formula, symmetry, case, functional, cleaving energy [J m-2]
3R-moly disulfide, R3m, "2D sheet, N = 3 layers", PBE+rVV10L, 0.33